{"formula": "half-Heusler NbRhSn", "case": "at 600 K", "xc": "r2SCAN meta-GGA", "frequency below which heat is carried (50%) [cm-1]": 73, "frequency below which heat is carried (90%) [cm-1]": 166}
{"formula": "Mg2NiIrGe2", "sg": "Ibam", "xc": "r2SCAN meta-GGA", "formation energy [eV per atom]": -0.4}
{"formula": "Na3Eu(PO4)2", "sg": "C2/m", "xc": "r2SCAN shifted to the HSE06 gap", "refractive index at long wavelengths": 1.65, "electronic permittivity": 2.71, "refractive index at 589 nm": 1.69, "birefringence at long wavelengths": 0.074, "birefringence at 589 nm": 0.107, "Abbe number": 16}
{"formula": "tetragonal InGaP2(100) [zincblende (110)] with a rhombohedral CuAlO2(01-12) overlayer", "xc": "r2SCAN+rVV10", "work of separation [J/m²]": 0.55, "shortest distance across [Å]": 2.31, "interface dipole [eV]": -0.28}
{"formula": "Ag6BrF7", "sg": "R3", "xc": "r2SCAN meta-GGA", "formation energy [eV per atom]": -1.1}
{"formula": "Mg4AuCu", "sg": "I422", "xc": "TM", "formation energy [eV per atom]": -0.2}
{"formula": "Zr2NiP", "sg": "P21/m", "case": "V_Zr⁰, site 2e at 0.22 0.25 0.42, Zr-rich", "xc": "r2SCAN meta-GGA", "formation energy [eV]": 4.0}
{"formula": "YPSe3S", "sg": "P-1", "xc": "r2SCAN+SOC", "undoped Seebeck coefficient with scattering by density of states (900 K) [μV/K]": -681}
{"formula": "SrCa4CdTe6", "sg": "C2/m", "xc": "PET-OMAD-S (machine-learned potential)", "bulk modulus [GPa]": 43}
{"formula": "PdSn4As2", "sg": "C2/m", "xc": "r2SCAN+rVV10", "mean interband ε2 from 800 to 2500 nm": 19}
{"formula": "Cs2Na2ThSe4", "sg": "C2/m", "xc": "r2SCAN+rVV10", "field gradient Vzz (Cs) [×10²¹ V/m²]": -3.13, "field gradient's asymmetry (Cs)": 0.63, "quadrupole coupling size (Cs) [MHz]": 0.260, "highest NQR line (Cs) [MHz]": 0.053, "field gradient Vzz (Na) [×10²¹ V/m²]": 0.36, "field gradient's asymmetry (Na)": 0.35}
{"formula": "magnesium metasilicate perovskite", "case": "holes", "xc": "r2SCAN+SOC", "Seebeck coefficient at 900 K (doping 1e+18 per cm³) [μV/K]": 877, "Seebeck coefficient at 900 K (doping 1e+19 per cm³) [μV/K]": 679, "Seebeck coefficient at 900 K (doping 1e+20 per cm³) [μV/K]": 481, "Seebeck coefficient at 900 K (doping 1e+21 per cm³) [μV/K]": 287}
{"formula": "MgGa2S2Te2", "sg": "C2", "xc": "r2SCAN meta-GGA", "static dielectric constant": 9}
{"formula": "Fe2SeS3", "sg": "Pm", "xc": "r2SCAN meta-GGA", "static dielectric constant": 20}
{"formula": "Co2WSi3", "sg": "P-4m2", "case": "-0.8% biaxial strain in the (001) plane", "xc": "PET-OMat-S (machine-learned potential)", "volume [Å³ per atom]": 14}
{"formula": "YTiAu2Ge2", "sg": "P3m1", "xc": "MACE-MPA-0 (machine-learned potential)", "lowest optical phonon at the zone centre (negative if imaginary) [cm⁻¹]": 60.83}